Computed values

ReO2F (space group Imma) | vdW-DF-cx | cell volume V (16 atoms): 225.6 Å³ | volume per atom: 14.10 Å³
CuGaSnSe4 (space group I-4) | r²SCAN+rVV10 | cell volume V (Z = 2): 345.7 Å³
Sr3Zr3In2N2 (space group P-4m2) | GGA-PBEsol | cell volume V (10 atoms): 217.9 Å³
Cs4F2ICl (space group P4/mbm) | SevenNet-l3i5 (machine-learned potential) | cell volume V (Z = 2): 622.3 Å³
fergusonite LuNbO4 (space group C2/c) | r²SCAN | cell volume V: 284.6 Å³ | number of atoms in the cell: 24
Sc4SnO2Se (space group P-6m2) | optPBE-vdW | cell volume V (Z = 1): 130.9 Å³ | volume per atom: 16.37 Å³
Ge2Ga2O5 (space group P-3m1) | rev-vdW-DF2 | cell volume V: 107.0 Å³ | number of formula units Z: 1
RbAlS2 (space group C2/c) | PET-MAD-S 1.6+D3(BJ) (machine-learned potential) | cell volume V: 441.3 Å³ | number of formula units Z: 4
Sr3BaS4 (space group Pm-3m) | r²SCAN | cell volume V: 233.0 Å³ | number of formula units Z: 1 | volume per atom: 29.12 Å³
K4HClBr2 (space group P2/m) | HSE | cell volume V (Z = 1): 261.5 Å³
V6NiBi2 (space group P-62m) | LDA | cell volume V: 138.7 Å³ | number of atoms in the cell: 9 | volume per atom: 15.41 Å³
Al2AsSb (space group P-4m2) | PET-MAD-S 1.6 (machine-learned potential) | cell volume V: 104.6 Å³ | number of atoms in the cell: 4
GeSi3 (space group P-4m2) | r²SCAN | cell volume V: 165.6 Å³ | number of formula units Z: 2
cinnabar-type HgSe (space group P3221) | r²SCAN | cell volume V (Z = 3): 167.0 Å³
Tl2PdHgCl6 (space group C2/m) | SevenNet-l3i5 (machine-learned potential) | cell volume V: 654.2 Å³ | number of atoms in the cell: 20 | volume per atom: 32.71 Å³
DyNi2Ge2 (space group I4/mmm) | PET-OMat-S (machine-learned potential) | cell volume V (10 atoms): 161.3 Å³
monoclinic digallium trisulfide | PBE+D3(BJ) | cell volume V (Z = 4): 425.9 Å³ | volume per atom: 21.29 Å³
Ca3SnI8 (space group P3m1) | rev-vdW-DF2 | cell volume V: 483.3 Å³ | number of atoms in the cell: 12 | volume per atom: 40.28 Å³
Sc4NiPd (space group F-43m) | r²SCAN | cell volume V: 1849 Å³ | number of atoms in the cell: 96
RaPbSe2 (space group R-3m) | HSE | cell volume V (hexagonal axes): 412.5 Å³ | number of atoms in the cell: 12
Al5Ga3N4As4 (space group Cm) | PET-MAD-S 1.6 (machine-learned potential) | cell volume V: 532.7 Å³ | number of formula units Z: 2 | volume per atom: 16.65 Å³
Cs2Li2SeTe (space group P4mm) | GGA-PBEsol | cell volume V: 185.4 Å³ | number of formula units Z: 1 | volume per atom: 30.89 Å³
Ag3AlP2 (space group P1) | r²SCAN+rVV10 | cell volume V (Z = 13): 1456 Å³ | volume per atom: 18.67 Å³
Ti2PbBi (space group P-6m2) | r²SCAN | cell volume V (12 atoms): 282.4 Å³
MgCdZn4O6 (space group Cm) | GGA-PBE | cell volume V (24 atoms): 311.6 Å³ | volume per atom: 12.98 Å³
InP (indium monophosphide) (space group Cmc2_1) | HSE | cell volume V (Z = 4): 205.5 Å³
ScAl3N4 (space group P-43m) | PET-OMat-S (machine-learned potential) | cell volume V: 92.95 Å³ | number of formula units Z: 1
AgAu5Al (space group P4/mmm) | r²SCAN | cell volume V (Z = 1): 125.0 Å³ | volume per atom: 17.86 Å³
La2TiCoO6 (space group Fm-3m) | GGA-PBEsol | cell volume V: 454.8 Å³ | number of atoms in the cell: 40 | volume per atom: 11.37 Å³
Mg8AgBe7Si16P32 (space group I-4) | r²SCAN | cell volume V (128 atoms): 2429 Å³
La2VCo16 (space group R3m) | r²SCAN | cell volume V (hexagonal axes): 755.2 Å³ | number of atoms in the cell: 57
YMnFeO4 (space group P21/c) | HSE | cell volume V: 357.6 Å³ | number of formula units Z: 4